| Compound | Symmetry | Method | Average volume per atom [Å^3/atom] |
|---|---|---|---|
| Sr(OH)2·H2O | Pmc21 | r2SCAN+rVV10 | 9.2 |